formula & space group & theory & result \\
\hline
BaRh$_{2}$Bi$_{2}$ & #11 & r²SCAN+rVV10 & V$_{zz}$(Ba) -2.26 ×10²¹ V/m²; EFG asymmetry parameter η at the Ba site 0.68; absolute value of the nuclear quadrupole coupling constant of barium 12.9 MHz; Ba NQR frequency ν$_{NQR}$ (highest line) 6.92 MHz \\
BaCd(SeO$_{4}$)$_{2}$ & #148 & r2SCAN & V$_{zz}$(Se) -0.85 ×10²¹ V/m²; EFG asymmetry parameter η at the Se site 0.00 \\
AgScSi$_{2}$O$_{6}$ & #15 & r2SCAN & V$_{zz}$(Si) -3.15 ×10²¹ V/m²; EFG asymmetry parameter η at the Si site 0.13 \\
PdZn$_{2}$Al & #123 & r2SCAN & V$_{zz}$(Pd) -1.53 ×10²¹ V/m²; EFG asymmetry parameter η at the Pd site 0.00; absolute value of the nuclear quadrupole coupling constant of palladium 24.5 MHz; Pd NQR frequency ν$_{NQR}$ (highest line) 7.35 MHz; V$_{zz}$(Zn) 0.93 ×10²¹ V/m²; EFG asymmetry parameter η at the Zn site 0.65 \\
Cs$_{2}$HfSeS$_{2}$ & #63 & r²SCAN+rVV10 & V$_{zz}$(Cs) -5.34 ×10²¹ V/m²; EFG asymmetry parameter η at the Cs site 0.97; absolute value of the nuclear quadrupole coupling constant of cesium 0.443 MHz; Cs NQR frequency ν$_{NQR}$ (highest line) 0.085 MHz; V$_{zz}$(Hf) 14.7 ×10²¹ V/m²; EFG asymmetry parameter η at the Hf site 0.35 \\
YPd6O8 & Fm-3m & r2SCAN & V$_{zz}$(Y) 0.00 ×10²¹ V/m²; V$_{zz}$(O) -9.59 ×10²¹ V/m²; EFG asymmetry parameter η at the O site 0.00; absolute value of the nuclear quadrupole coupling constant of oxygen 5.93 MHz; O NQR frequency ν$_{NQR}$ (highest line) 1.78 MHz \\
Sc2SiP & Cmcm & r2SCAN & V$_{zz}$(Si) -3.27 ×10²¹ V/m²; EFG asymmetry parameter η at the Si site 0.11; V$_{zz}$(P) -1.95 ×10²¹ V/m²; EFG asymmetry parameter η at the P site 0.12 \\
SrSc$_{2}$In$_{9}$ & #123 & r2SCAN & V$_{zz}$(Sr) 2.38 ×10²¹ V/m²; EFG asymmetry parameter η at the Sr site 0.00; absolute value of the nuclear quadrupole coupling constant of strontium 17.6 MHz; Sr NQR frequency ν$_{NQR}$ (highest line) 2.93 MHz; V$_{zz}$(Sc) -0.78 ×10²¹ V/m²; EFG asymmetry parameter η at the Sc site 0.00 \\
La$_{2}$ZnHfO$_{6}$ & #148 & r2SCAN & V$_{zz}$(O) -1.92 ×10²¹ V/m²; EFG asymmetry parameter η at the O site 0.83; absolute value of the nuclear quadrupole coupling constant of oxygen 1.19 MHz; O NQR frequency ν$_{NQR}$ (highest line) 0.323 MHz \\
C$_{6}$HCl$_{6}$N & #57 & r²SCAN+rVV10 & V$_{zz}$(H) 2.81 ×10²¹ V/m²; EFG asymmetry parameter η at the H site 0.07; absolute value of the nuclear quadrupole coupling constant of hydrogen 0.194 MHz; H NQR frequency ν$_{NQR}$ (highest line) 0.149 MHz; V$_{zz}$(N) -9.39 ×10²¹ V/m²; EFG asymmetry parameter η at the N site 0.02 \\
Pd8AgGa2 & C2/m & r2SCAN & V$_{zz}$(Ag) -3.25 ×10²¹ V/m²; EFG asymmetry parameter η at the Ag site 0.10; V$_{zz}$(Ga) -6.72 ×10²¹ V/m²; EFG asymmetry parameter η at the Ga site 0.44; absolute value of the nuclear quadrupole coupling constant of gallium 27.8 MHz; Ga NQR frequency ν$_{NQR}$ (highest line) 14.3 MHz \\
BaW2P2 & I4/mmm & r2SCAN & V$_{zz}$(Ba) -10.7 ×10²¹ V/m²; EFG asymmetry parameter η at the Ba site 0.00; absolute value of the nuclear quadrupole coupling constant of barium 61.1 MHz; Ba NQR frequency ν$_{NQR}$ (highest line) 30.5 MHz; V$_{zz}$(W) 12.9 ×10²¹ V/m²; EFG asymmetry parameter η at the W site 0.00 \\
Fe$_{5}$Al$_{4}$ & #139 & r2SCAN & V$_{zz}$(Al) -1.06 ×10²¹ V/m²; EFG asymmetry parameter η at the Al site 0.09; absolute value of the nuclear quadrupole coupling constant of aluminum 3.75 MHz; Al NQR frequency ν$_{NQR}$ (highest line) 1.12 MHz \\
AgAlTeS & I212121 & r²SCAN+rVV10 & V$_{zz}$(Te) 15.7 ×10²¹ V/m²; EFG asymmetry parameter η at the Te site 0.43; V$_{zz}$(S) -7.27 ×10²¹ V/m²; EFG asymmetry parameter η at the S site 0.30; absolute value of the nuclear quadrupole coupling constant of sulfur 12.2 MHz; S NQR frequency ν$_{NQR}$ (highest line) 6.19 MHz \\
HgC$_{4}$N$_{2}$H$_{4}$Cl$_{2}$ & #74 & r²SCAN+rVV10 & V$_{zz}$(N) -8.14 ×10²¹ V/m²; EFG asymmetry parameter η at the N site 0.22; absolute value of the nuclear quadrupole coupling constant of nitrogen 4.02 MHz; N NQR frequency ν$_{NQR}$ (highest line) 3.24 MHz; V$_{zz}$(Cl) -8.59 ×10²¹ V/m²; EFG asymmetry parameter η at the Cl site 0.18 \\
NaTlPuF$_{6}$ & #163 & r²SCAN+U & V$_{zz}$(F) 3.73 ×10²¹ V/m²; EFG asymmetry parameter η at the F site 0.22 \\
FrCuZrSe$_{3}$ & #63 & r²SCAN+rVV10 & V$_{zz}$(Fr) 19.2 ×10²¹ V/m²; EFG asymmetry parameter η at the Fr site 0.85; V$_{zz}$(Cu) 1.14 ×10²¹ V/m²; EFG asymmetry parameter η at the Cu site 0.32; absolute value of the nuclear quadrupole coupling constant of copper 6.06 MHz; Cu NQR frequency ν$_{NQR}$ (highest line) 3.08 MHz \\
Zr$_{2}$AgGa$_{2}$ & #127 & r2SCAN & V$_{zz}$(Ga) -6.27 ×10²¹ V/m²; EFG asymmetry parameter η at the Ga site 0.31; absolute value of the nuclear quadrupole coupling constant of gallium 25.9 MHz; Ga NQR frequency ν$_{NQR}$ (highest line) 13.2 MHz \\
ScPd$_{2}$ & #62 & r2SCAN & V$_{zz}$(Sc) 1.34 ×10²¹ V/m²; EFG asymmetry parameter η at the Sc site 0.97; absolute value of the nuclear quadrupole coupling constant of scandium 7.14 MHz; Sc NQR frequency ν$_{NQR}$ (highest line) 1.37 MHz \\
ordered AuBr$_{1.5}$Cl$_{0.5}$ & #2 & r²SCAN+rVV10 & V$_{zz}$(Cl) 29.4 ×10²¹ V/m²; EFG asymmetry parameter η at the Cl site 0.06; absolute value of the nuclear quadrupole coupling constant of chlorine 58.0 MHz; Cl NQR frequency ν$_{NQR}$ (highest line) 29.0 MHz \\
Ta$_{2}$VSe$_{6}$ & #12 & r²SCAN+rVV10 & V$_{zz}$(Ta) -14.1 ×10²¹ V/m²; EFG asymmetry parameter η at the Ta site 0.27; absolute value of the nuclear quadrupole coupling constant of tantalum 1078 MHz; Ta NQR frequency ν$_{NQR}$ (highest line) 229 MHz; V$_{zz}$(V) -2.43 ×10²¹ V/m²; EFG asymmetry parameter η at the V site 0.60 \\
La$_{5}$Ge$_{2}$C$_{2}$ & #55 & r2SCAN & V$_{zz}$(Ge) -5.46 ×10²¹ V/m²; EFG asymmetry parameter η at the Ge site 0.53; absolute value of the nuclear quadrupole coupling constant of germanium 25.9 MHz; Ge NQR frequency ν$_{NQR}$ (highest line) 4.21 MHz; V$_{zz}$(C) -3.31 ×10²¹ V/m²; EFG asymmetry parameter η at the C site 0.30 \\
Rb$_{6}$H$_{2}$ICl$_{3}$ & #12 & r²SCAN+rVV10 & V$_{zz}$(H) 0.014 ×10²¹ V/m²; EFG asymmetry parameter η at the H site 0.54; absolute value of the nuclear quadrupole coupling constant of hydrogen 0.0010 MHz; H NQR frequency ν$_{NQR}$ (highest line) 0.0009 MHz; V$_{zz}$(I) 3.50 ×10²¹ V/m²; EFG asymmetry parameter η at the I site 0.28 \\
SrRuZn2Ga & P4/mmm & r2SCAN & V$_{zz}$(Sr) -0.21 ×10²¹ V/m²; EFG asymmetry parameter η at the Sr site 0.00; absolute value of the nuclear quadrupole coupling constant of strontium 1.54 MHz; Sr NQR frequency ν$_{NQR}$ (highest line) 0.256 MHz; V$_{zz}$(Zn) -11.8 ×10²¹ V/m²; EFG asymmetry parameter η at the Zn site 0.09 \\
Rb$_{3}$Sc$_{2}$CrTe$_{6}$ & #12 & r²SCAN+rVV10 & V$_{zz}$(Sc) 0.31 ×10²¹ V/m²; EFG asymmetry parameter η at the Sc site 0.21; absolute value of the nuclear quadrupole coupling constant of scandium 1.64 MHz; Sc NQR frequency ν$_{NQR}$ (highest line) 0.351 MHz; V$_{zz}$(Cr) -0.25 ×10²¹ V/m²; EFG asymmetry parameter η at the Cr site 0.92 \\
C$_{12}$H$_{18}$N$_{4}$Se$_{2}$ & #15 & r²SCAN+rVV10 & V$_{zz}$(Se) 55.6 ×10²¹ V/m²; EFG asymmetry parameter η at the Se site 0.33 \\
Ba$_{2}$Pt$_{4}$In$_{3}$ & #64 & r2SCAN & V$_{zz}$(Ba) -2.16 ×10²¹ V/m²; EFG asymmetry parameter η at the Ba site 0.69; absolute value of the nuclear quadrupole coupling constant of barium 12.4 MHz; Ba NQR frequency ν$_{NQR}$ (highest line) 6.65 MHz \\
BaIr & P63/mmc & r²SCAN+rVV10 & V$_{zz}$(Ba) -4.58 ×10²¹ V/m²; EFG asymmetry parameter η at the Ba site 0.00; absolute value of the nuclear quadrupole coupling constant of barium 26.1 MHz; Ba NQR frequency ν$_{NQR}$ (highest line) 13.1 MHz \\
Cs$_{2}$MgPu$_{2}$Se$_{6}$ & #12 & r²SCAN+rVV10 & V$_{zz}$(Cs) -12.2 ×10²¹ V/m²; EFG asymmetry parameter η at the Cs site 0.01; absolute value of the nuclear quadrupole coupling constant of cesium 1.01 MHz; Cs NQR frequency ν$_{NQR}$ (highest line) 0.217 MHz; V$_{zz}$(Mg) 0.102 ×10²¹ V/m²; EFG asymmetry parameter η at the Mg site 0.86 \\
BaYPuO$_{6}$ & #163 & r²SCAN+U & V$_{zz}$(O) 4.93 ×10²¹ V/m²; EFG asymmetry parameter η at the O site 0.11; absolute value of the nuclear quadrupole coupling constant of oxygen 3.05 MHz; O NQR frequency ν$_{NQR}$ (highest line) 0.914 MHz \\
MgAg$_{2}$Al & #123 & r2SCAN & V$_{zz}$(Al) 1.17 ×10²¹ V/m²; EFG asymmetry parameter η at the Al site 0.00; absolute value of the nuclear quadrupole coupling constant of aluminum 4.15 MHz; Al NQR frequency ν$_{NQR}$ (highest line) 1.25 MHz \\
HgMnF$_{2}$ & #166 & r²SCAN+U+rVV10 & V$_{zz}$(Mn) 4.79 ×10²¹ V/m²; EFG asymmetry parameter η at the Mn site 0.00; absolute value of the nuclear quadrupole coupling constant of manganese 38.2 MHz; Mn NQR frequency ν$_{NQR}$ (highest line) 11.5 MHz; V$_{zz}$(F) -3.40 ×10²¹ V/m²; EFG asymmetry parameter η at the F site 0.00 \\